DFT results

a (100)-oriented Ti2CrRh surface in No. 123 was studied in DFT (r2SCAN), where its surface energy γ equals 2.5 J m-2.

P-3m1 AgScSe2(0001) on F-43m GaAs(111)B was studied in r2SCAN+rVV10 with HSE06 band edges, where its valence band offset E_v(film) − E_v(substrate) equals -1.36 eV and its conduction band offset E_c(film) − E_c(substrate) equals -1.31 eV.

SrPtGeSi in No. 63 was studied in DFT (r2SCAN), where its reflectivity (450 nm) equals 42 %, its reflectivity (550 nm) equals 41 %, its reflectivity (633 nm) equals 45 % and its reflectivity (650 nm) equals 47 %.

Within r2SCAN+U, Sr4FeSnO8 in P4/mmm is found to have a transport spin polarization P_t of 100 %.

corundum-type Mg4Ta2O9 was studied in r2SCAN+rVV10, where its volumetric mass density equals 6.25 g/cm3, its energy relative to competing phases equals -22 meV/atom and its atomisation energy per atom equals 6.45 eV/atom.

Within DFT (r2SCAN), LaYZn2As2O2 in No. 99 (for T = 600 K) is found to have a median group speed of heat-carrying modes in the direction of poorest heat conduction of 2.0 km s⁻¹ and a median lifetime of phonons carrying heat along the worst-conducting direction of 13 ps.

Within r2SCAN+rVV10, C5H12BrNO in No. 11 is found to have a m_e* of 1.50 m_0.

Within DFT (r2SCAN), Na5Eu4Si4O16F in No. 82 is found to have a G of 46.1 GPa, a modulus of elasticity in tension of 120 GPa, a Poisson ratio of 0.31, a volumetric mass density of 4.88 g/cm3, a bulk modulus of elasticity of 103 GPa and a universal anisotropy of 0.13.

Within DFT (LDA), HgVS2 in No. 26 (collinear AFM, moments changing sign from one (100) plane to the next) is found to have a magnetization M of 0.0 μ_B/atom.

TlHoSe2 in R-3m (at 600 K) was studied in r2SCAN+rVV10, where its upper cut-off frequency enclosing 50% of the integrated spectral thermal conductivity κ(ω) equals 36 cm⁻¹ and its upper cut-off frequency enclosing 90% of the integrated spectral thermal conductivity κ(ω) equals 143 cm⁻¹.

The point defect Vac(Se)[0] (site 2 of 10) in Ta3MoVSe10 in No. 160 (supercell of 45 atoms) was studied in HSEsol, where its net spin magnetisation per cell equals 6.199 Bohr magnetons and its highest spin moment of any atom equals 1.859 Bohr magnetons.

Mn2VSbO6 in No. 14 was studied in r2SCAN+U, where its G equals 83.8 GPa, its modulus of elasticity in tension equals 219 GPa, its Poisson ratio equals 0.31, its volumetric mass density equals 5.80 g/cm3, its bulk modulus of elasticity equals 186 GPa and its universal anisotropy equals 0.06.